Computed values

At the PBEsol+DMFT level, VPd5Au2 in I4/mmm shows a γ of 28.400 mJ/(mol K²).
According to PBEsol+DMFT, VAg2 in C2/m has a γ of 14.697 mJ/(mol K²).
According to PBEsol+DMFT, ZrHf2Mo in P4/mmm has a γ of 15.748 mJ/(mol K²).
At the PBEsol+DMFT level, MnGaSn in I4mm (lattice parameters set to MnAlSn values) shows a γ of 6.054 mJ/(mol K²).
At the PBEsol+DMFT level, CuRhAl2 in P4/mmm shows a γ of 3.156 mJ/(mol K²).
According to PBEsol+DMFT, Fe3CoB2 in Fmm2 has a γ of 83.64 mJ/(mol K²).
According to PBEsol+DMFT, VCoGe in P42/mmc has a γ of 6.726 mJ/(mol K²).
According to PBEsol+DMFT, TiPdAu2 in Pmmn has a γ of 6.984 mJ/(mol K²).
At the PBEsol+DMFT level, FeB (iron monoboride) in P-6m2 shows a γ of 2.668 mJ/(mol K²). Measurements on FeB (Pnma) find a Sommerfeld coefficient of 10.33 mJ/(mol K²).
At the PBEsol+DMFT level, Nb2Cd3Ir3 in R-3m (1/1 SL) shows a γ of 15.824 mJ/(mol K²).
According to PBEsol+DMFT, a (101) film of Mg2Pt4Pd2B (about 9 Å thick ({111} on the underlying cubic axes), with Hg for the outermost Mg) has a γ of 10.215 mJ/(mol K²).
According to PBEsol+DMFT, ZrCrIr6 in P4/mmm has a γ of 18.584 mJ/(mol K²).
According to PBEsol+DMFT, Mg3NbAu4 in P4/mmm has a γ of 8.704 mJ/(mol K²).
According to PBEsol+DMFT, Zr2PdAuGa4 in Amm2 has a γ of 9.360 mJ/(mol K²).
According to PBEsol+DMFT, Sc2Ni2Si in Immm has a γ of 10.285 mJ/(mol K²).
At the PBEsol+DMFT level, Hf2NbS3Te3 in P3m1 shows a γ of 16.254 mJ/(mol K²).